Computed values

Q: What does r2SCAN+rVV10 give for LiCdTeI (space group R3m)?
A: The number of electrons in occupied 5p states per I atom is 5.7 and the occupied I 5p band center relative to the valence band maximum is -2.57 eV.

Q: What does r2SCAN+rVV10 give for monoclinic C₁₆H₁₁NOS (space group #9)?
A: The number of electrons in occupied 2p states per C atom is 2.8, the occupied C 2p band center relative to the valence band maximum is -4.93 eV, the number of electrons in occupied 1s states per H atom is 0.7, the occupied H 1s band center relative to the valence band maximum is -5.87 eV, the number of electrons in occupied 2p states per O atom is 4.6 and the occupied O 2p band center relative to the valence band maximum is -3.77 eV.